| crystal | space group | case | theory | remark | energy of substitution [eV] |
|---|---|---|---|---|---|
| ordered HfTa0.5Nb0.5Ge | Immm, orthorhombic | Ti replacing Hf (TiHf), 1 in 10 | HSE06 | doubtful: it includes the strain energy of another functional's geometry | 0.51 |
| MgBeSi2P4 | I-4, tetragonal | Sb replacing Si (SbSi) (site 2 of 2), 1 in 10 | HSE06 | doubtful: it includes the strain energy of another functional's geometry | 2.08 |
| Ca2Rh | Fm-3m | Pt substituting for Rh, 1 in 16 | SevenNet-l3i5 (machine-learned potential) | - | -1.55 |
| Mo2CrRuN4 | P-3m1, trigonal | C replacing N (CN) (next to 3 Mo and 3 Ru), 1 in 16 | PBEsol | - | 0.17 |
| CaHfO3 | Cmcm, orthorhombic | Na replacing Ca (NaCa) (4-fold site), 1 in 8 | HSE06 | doubtful: it includes the strain energy of another functional's geometry | 5.71 |
| BaYIn2 | P4/mmm, tetragonal | Ca replacing Ba (CaBa), 1 in 8 | r2SCAN | - | 0.33 |
| SrMg2SnSi | I4mm, tetragonal | Ga replacing Sn (GaSn), 1 in 5 | MACE-MPA-0 (machine-learned potential) | - | 0.14 |
| perovskite BaSnO3 | - | W replacing Sn (WSn), 1 in 8 | PBEsol | doubtful | -0.86 |
| Ni3Ti-type TiPt3 | - | Pd replacing Pt (PdPt) (site 1 of 2), 1 in 24 | PET-OMAD-S (machine-learned potential) | - | 0.18 |
| Cu3PSe4 | Pmn21 | C substituting for Se (site 2 of 3), 1 in 16 | r2SCAN+D3(BJ) | - | 2.56 |
| Pd3Se8 | R-3 | Ni substituting for Pd, 1 in 9 | HSE06 | doubtful: it includes the strain energy of another functional's geometry | 0.27 |
| MoSi2-type Cr2Al | - | Ir replacing Cr (IrCr), 1 in 18 | PBEsol | - | -1.11 |
| CrPd6Ga | P4/mmm, tetragonal | Pt replacing Pd (PtPd) (next to 4 Cr and 8 Pd), 1 in 24 | MACE-MPA-0 (machine-learned potential) | - | -0.34 |
| 4Hb-TaSe2 | - | Pd replacing Ta (PdTa) (site 2 of 2), 1 in 12 | SevenNet-l3i5 (machine-learned potential) | doubtful: it includes the strain energy of another functional's geometry | 1.41 |
| Pt2NiZn | P4/mmm, tetragonal | Cu replacing Ni (CuNi), 1 in 8 | r2SCAN+rVV10 | doubtful: it includes the strain energy of another functional's geometry | -0.93 |
| chalcopyrite CdGeAs2 | I-42d, tetragonal | Ru replacing Cd (RuCd), 1 in 10 | PBEsol | - | 1.32 |
| kagome-staircase Ni3V2O8 | - | Al replacing vanadium (Al_{V}), 1 in 4 | BLYP | doubtful: it includes the strain energy of another functional's geometry | 1.61 |
| HfZr2PtTe8 | P3m1, trigonal | Se replacing Te (SeTe) (site 3 of 8), 1 in 32 | HSE06+D3(BJ) | - | -0.62 |
| PuGe3 | P4/mmm, tetragonal | La replacing Pu (LaPu), 1 in 8 | MACE-MPA-0 (machine-learned potential) | - | 0.04 |
| Sb2Se2Te | R3m, rhombohedral | S replacing Se (SSe) (6-fold site), 1 in 14 | GAM | doubtful: it includes the strain energy of another functional's geometry | 0.08 |
| V2W | Fd-3m | Cr substituting for V, 1 in 16 | PBEsol | - | 0.10 |
| L12 TiAl3 | - | Si replacing Al (SiAl), 1 in 48 | HSE06 | doubtful: it includes the strain energy of another functional's geometry | 0.52 |
| Cd5HgO6 | C2/m, monoclinic | Au replacing Cd (AuCd) (site 2 of 3), 1 in 15 | PET-MAD-S 1.6 (machine-learned potential) | - | 3.06 |
| TaP | I4_1md, tetragonal | Sc replacing Ta (ScTa), 1 in 18 | N12 | doubtful | 0.43 |
| cubic BaFeO3 | - | Cd replacing Fe (CdFe), 1 in 7 | PBEsol | - | 1.35 |
| Sn5Ge7 | P-4m2 | In substituting for Ge (site 4 of 4), 1 in 14 | r2SCAN+SOC | doubtful: it includes the strain energy of another functional's geometry | 0.27 |
| Al8C3N4 | R-3m, rhombohedral | Cu replacing Al (CuAl) (next to 1 C and 3 N), 1 in 24 | HSE06 | doubtful: it includes the strain energy of another functional's geometry | 5.10 |
| VMnAl2 | P4/mmm, tetragonal | Re replacing Mn (Re_{Mn}), 1 in 8 | LDA | doubtful: it includes the strain energy of another functional's geometry | 0.44 |
| CdHg3Te4 | P-4m2 | In substituting for Hg (site 2 of 2), 1 in 12 | PET-OMAD-S+D3(BJ) (machine-learned potential) | - | -0.34 |
| NbRh | P4/mmm, tetragonal | Mo replacing Rh (MoRh), 1 in 16 | HSE06 | doubtful | 1.76 |